Computed values

crystal & space group & theory & result \\
\hline
CsPtO$_2$ & Cmcm & r2SCAN+rVV10 shifted to the HSE06 gap & refractive index at 589 nm for light polarized along a 1.72; index of refraction along b at a wavelength of 589 nm 2.05; refractive index for 589 nm light polarised parallel to the c-axis 1.20 \\
BiMnNbO$_5$ & P$\bar{1}$ & r2SCAN+U shifted to the HSE06 gap & index of refraction at 589 nm for light polarized 39° from the c-axis 2.12; real part of the refractive index at 589 nm with the electric field 32° off the b axis 2.13; refractive index at 589 nm in a direction 37° from the a axis 2.19 \\
C$_7$H$_{14}$CdN$_2$O$_{11}$P$_2$ & P$\bar{1}$ & r2SCAN+rVV10 shifted to the HSE06 gap & refractive index at 589 nm in a direction 39° from the a axis 1.59; real part of the refractive index at 589 nm with the electric field 28° off the b axis 1.81; index of refraction at 589 nm for light polarized 47° from the c-axis 1.87 \\
C$_{20}$H$_{18}$N$_8$NiS$_4$ & P$\bar{1}$ & r2SCAN+rVV10 shifted to the HSE06 gap & refractive index at 589 nm in a direction 32° from the a axis 1.76; index of refraction at 589 nm for light polarized 20° from the c-axis 2.39; real part of the refractive index at 589 nm with the electric field 19° off the b axis 2.61 \\
C$_2$HK$_5$N$_4$ & P4/ncc & r2SCAN+rVV10 shifted to the HSE06 gap & index of refraction at 589 nm for light polarized perpendicular to the c-axis 1.62; refractive index for 589 nm light polarised parallel to the c-axis 1.86 \\
C6H5NO7PbS & P-1 & r2SCAN+rVV10 shifted to the HSE06 gap & real part of the refractive index at 589 nm with the electric field 35° off the b axis 1.67; refractive index at 589 nm in a direction 45° from the a axis 1.98; index of refraction at 589 nm for light polarized 19° from the c-axis 2.52 \\
Mg$_6$NiCoO$_8$ & P4/mmm & r2SCAN+U shifted to the HSE06 gap & index of refraction at 589 nm for light polarized perpendicular to the c-axis 1.84; refractive index for 589 nm light polarised parallel to the c-axis 1.85 \\
NaTl(SO4)2 & C2/m & r2SCAN shifted to the HSE06 gap & refractive index at 589 nm in a direction 42° from the a axis 1.71; index of refraction along b at a wavelength of 589 nm 1.73; index of refraction at 589 nm for light polarized 41° from the c-axis 1.77 \\
Cs2Cu3IrF12 & R-3m & r2SCAN shifted to the HSE06 gap & index of refraction at 589 nm for light polarized perpendicular to the c-axis 1.73; refractive index for 589 nm light polarised parallel to the c-axis 1.82 \\
BiCdSe$_2$Br & Pnma & r2SCAN shifted to the HSE06 gap with spin–orbit coupling & refractive index at 589 nm for light polarized along a 3.66; index of refraction along b at a wavelength of 589 nm 4.92; refractive index for 589 nm light polarised parallel to the c-axis 3.99 \\
Ca3BiP & P4/mbm & r2SCAN shifted to the HSE06 gap with spin–orbit coupling & index of refraction at 589 nm for light polarized perpendicular to the c-axis 3.97; refractive index for 589 nm light polarised parallel to the c-axis 4.12 \\
C7H10N2O2 & P-1 & r2SCAN+rVV10 shifted to the HSE06 gap & index of refraction at 589 nm for light polarized 38° from the c-axis 1.51; refractive index at 589 nm in a direction 25° from the a axis 1.76; real part of the refractive index at 589 nm with the electric field 61° off the b axis 1.94 \\
Sr$_4$SnI$_4$ & C2/m & r2SCAN+rVV10 shifted to the HSE06 gap & index of refraction along b at a wavelength of 589 nm 2.58; index of refraction at 589 nm for light polarized 7° from the c-axis 2.82; refractive index nearly perpendicular to (100) at a wavelength of 589 nm 3.10 \\
AcBiSnO$_6$ & P$\bar{3}$1c & r2SCAN shifted to the HSE06 gap & index of refraction at 589 nm for light polarized perpendicular to the c-axis 2.03; refractive index for 589 nm light polarised parallel to the c-axis 1.98 \\
KPuO$_2$ & R$\bar{3}$m & r2SCAN shifted to the HSE06 gap & index of refraction at 589 nm for light polarized perpendicular to the c-axis 3.08; refractive index for 589 nm light polarised parallel to the c-axis 2.10 \\
BaCdSb & C2/m & r2SCAN+rVV10 shifted to the HSE06 gap & index of refraction at 589 nm for light polarized 16° from the c-axis 3.93; index of refraction along b at a wavelength of 589 nm 5.07; refractive index at 589 nm in a direction 25° from the a axis 5.17 \\